Calculated properties

LiScRu4Sb2 [P4/mmm]
functional: r2SCAN
magnetic moment per formula unit: 0.00 μB

Sr3CoO5 [P6_3]
functional: r2SCAN
remark: the magnetic order is undecided
total magnetic moment per formula unit: 0.00 μB

PtNi3 [Pmmm]
functional: MS2
total magnetic moment: 2.75 μB per formula unit

GdBi2O4Br [P4/mmm]
functional: HSE06
net moment: 0.00 μB/formula unit

strontium zinc oxide [P4/nmm]
functional: r2SCAN
magnetic moment: 0.00 μB/formula unit

GeBr·H2O [Cm]
functional: r²SCAN+rVV10
net magnetisation per formula unit: 0.00 Bohr magnetons

Ca2MgMn2As2O2 [I4/mmm]
functional: r2SCAN
net moment: 0.00 μB/formula unit

ZnNi4O8 [P6_3mc]
functional: r²SCAN+U
net magnetic moment: 2.00 μB per formula unit

Be15V6Cu8 [Fm-3m]
functional: PBE
magnetic moment: 0.00 μB/formula unit

CsReCl6 [R-3m]
functional: TASK
remark: another spin order may be lower
net magnetic moment: 2.00 μB per formula unit

LiOsO2F2 [I4_1md]
functional: r²SCANh
net moment: 0.00 μB/formula unit

yttrium oxybromide [P4/nmm]
functional: r²SCAN+rVV10
total spin moment: 0.00 μB/formula unit

Y2B5 [P2_1/c]
functional: r2SCAN
total magnetic moment: 0.00 μB/formula unit

Na3TiP3O9N [P1]
functional: r²SCAN+U
total spin moment: 1.00 μB/formula unit

chalcopyrite ZnSiP2 [I-42d]
functional: r2SCAN
net magnetic moment: 0.00 μB per formula unit

Ta12Re4PdSe2 [I4/mmm]
functional: r2SCAN
remark: the magnetic order is undecided
net magnetic moment: 0.36 μB per formula unit

MnFePtNi [Pmmm]
functional: PBEsol
remark: not the ground state
magnetic moment: 5.58 μB per formula unit

Cu2MgIn2S5 [C222_1]
functional: r²SCAN+rVV10
net moment per formula unit: 0.00 μB

CaHgSn2O6 [R3]
functional: HSE06
net moment per formula unit: 0.00 μB

ThGeBi [I4/mmm]
functional: r²SCAN+rVV10
magnetic moment per formula unit: 0.00 μB

palmierite-type strontium orthovanadate
functional: r2SCAN
total spin moment: 0.00 μB per formula unit

YGaTe [P4/nmm]
functional: r²SCAN+rVV10
net magnetic moment: 0.00 μB per formula unit

calcium silicon nitride [I-42d]
functional: r²SCAN+rVV10
magnetic moment per formula unit: 0.00 μB

CaCl2-type platinum dioxide
functional: HSE06+D3
magnetic moment: 0.00 μB/formula unit